Calculated properties

Task: estimate the r2SCAN with spin–orbit coupling result for holes in GaCdSm (#189) (remark: The undoped crystal's own electrons and holes change the coefficient by 10 μV/K or more up to 10²⁰ per cm³ at 300 K, up to 10²¹ at 600 K and up to 10²¹ at 900 K, and the second set's often at heavier doping and lower temperature too. Those values, of which some even have their sign reversed, hang on the overlap, and on giving electrons and holes the same relaxation time. r2SCAN can close a real gap. In the DFT code and without spin-orbit coupling, HSE06 gives these bands no gap).
Answer: Seebeck coefficient α for a doping density of 1e+18/cm³ at 900 K -23 μV K⁻¹, Seebeck coefficient α for a doping density of 1e+19/cm³ at 900 K -23 μV K⁻¹, Seebeck coefficient α for a doping density of 1e+20/cm³ at 900 K -19 μV K⁻¹ and Seebeck coefficient α for a doping density of 1e+21/cm³ at 900 K 39 μV K⁻¹

Task: estimate the r2SCAN+rVV10 with HSE06 band edges result for the tetragonal ZnSnP₂ (101)/tetragonal CuInS₂ (101) interface, coincidence cell 2 (remark: this method missed its lab check).
Answer: Ec(film) - Ec(substrate) 0.95 eV

Task: estimate the r2SCAN with HSE06 band edges result for the Li_Ca defect in ZrCa₂O₄ (#55) (remark: further charges may be stable).
Answer: PL band width W(300 K) for electron capture by the 0 state 0.69 eV

Task: estimate the DFT-r2SCAN result for ZrCrKS₄ (#6).
Answer: first-neighbor distance r(Cr–S) 2.45 Å, first-neighbor distance r(Zr–S) 2.54 Å and first-neighbor distance r(K–S) 3.16 Å

Q: What does r2SCAN, quasi-harmonic to first order give for SnEuLi (#62)?
A: The mean linear thermal expansion coefficient at 300 K from r2SCAN is 19.5 ppm/K, the thermodynamic Gruneisen parameter γth at T = 300 K from the r2SCAN meta-GGA is 1.32 and the (∂P/∂T)_V at 300 K (r2SCAN) is 2.01 MPa/K.

Task: estimate the DFT-r2SCAN result for In₁₂Cd₁₂Na₅ (#217).
Answer: K0 38 GPa

Task: estimate the r2SCAN+rVV10 result for amorphous SiO₂-P₂O₅-MgO (molar ratio 76.1:8.7:15.2) (remark: a learned potential made the glass).
Answer: density d 2.39 g cm⁻³

Task: estimate the r2SCAN+rVV10 result for a cubic TiRu (100)/cubic K₂PtCl₆ (100) stack (remark: this method failed a lab check: work of separation).
Answer: work of interfacial separation 1.27 J/m2

Task: estimate the DFT-PBEsol result for TiCdAg₂S₂Te₂ (#42) (remark: without LO-TO splitting).
Answer: maximum zone-center phonon frequency (no LO-TO splitting) 396 cm^-1

Task: estimate the r2SCAN+rVV10 result for PtTl₂Cl₆ (#225).
Answer: elastic modulus c11 36.1 GPa, elastic modulus c12 19.1 GPa and elastic modulus c44 15.1 GPa

Task: estimate the DFT-HSE06 result for the Mg_Cu defect in cuprite (Cu₂O) (remark: the host may rearrange around Mg_Cu(-1); shallow levels aren't counted).
Answer: lowest stable net charge -1 e

Q: What does DFT-r2SCAN give for La3GaCrS7 (P63)?
A: The modulus of the gallium nuclear quadrupole coupling e²Qq/h is 5.50 MHz, the highest nuclear quadrupole resonance frequency of gallium is 2.75 MHz, the electric field gradient Vzz at Cr is 0.86 ×10²¹ V/m², the ηQ(Cr) is 0.00, the modulus of the chromium nuclear quadrupole coupling e²Qq/h is 3.12 MHz and the highest nuclear quadrupole resonance frequency of chromium is 1.56 MHz.

Task: estimate the r2SCAN+rVV10 result for Pm-3m LaSn3(100) on Fm-3m CaO(100) (remark: this method failed a lab check: work of separation).
Answer: work of interfacial separation 1.10 J/m2

Q: What does DFT-PBEsol give for the (101) surface of ThRu2B2 (Fddd)?
A: The surface energy σ is 2.23 J/m2.

Task: estimate the DFT-r2SCAN result for BaCu2Sb2 (I4/mmm).
Answer: worst-axis resistivity scaling figure of merit ρ0 × λ 38.2 ×10⁻¹⁶ Ω m²

Q: What does DFT-r2SCAN give for PuCu₃Se₃ (#148)?
A: The cohesive energy of the solid is 4.00 eV per atom, the ρ_calc is 7.81 g cm⁻³ and the formation energy per atom including spin-orbit coupling is -0.773 eV per atom.

Q: What does rVV10 give for Sn₂MgBeAs₄ (#121)?
A: The formation energy is -0.22 eV per atom.

Q: What does r2SCAN+rVV10 give for BaK₂GeSe₄ (#121)?
A: The valence-band separation Ev1 − Ev2 is 0.17 eV.

Q: What does r2SCAN+D3(BJ)-ATM give for AgCu₃Cs₄Po₄ (#121)?
A: The electron band mass is 0.26 m₀.

Task: estimate the DFT-r2SCAN result for RhCrCuSe₄ (#74).
Answer: μ_0M_s 0.20 T and degree of spin polarisation at the Fermi energy 12 %
In experiments on RhCrCuSe4 (spinel, Fd-3m), the saturation moment per atom is 0.3 μB.

Q: What does HSEsol give for a sheet of BiYO₂I₂ (#99) (3 ML)?
A: The calculated lowest direct bandgap is 2.419 eV.

Q: What does DFT-HSE06 give for the Al_Mg defect in antifluorite Mg₂Ge (#225)?
A: The (+/0) defect level above the top of the valence band is 0.51 eV and the donor ionization energy (+/0) is 0.00 eV.

Task: estimate the r2SCAN+rVV10 result for VFrP₂S₇ (#5).
Answer: formation energy -0.78 eV per atom

Task: estimate the DFT-r2SCAN result for Al₃PtMgCa₂Ge₂ (#38).
Answer: Ge 4p PDOS per atom integrated over occupied states 3.6 and centroid of the occupied Ge 4p PDOS (EF = 0) -2.26 eV